When ZrMnAs2 in P4/nmm is calculated with DFT (r2SCAN), the CIELAB lightness L* is 77, the CIELAB a* (+ red, − green) is 4, the CIE b* is 3 and the C* value in CIELAB color space is 5.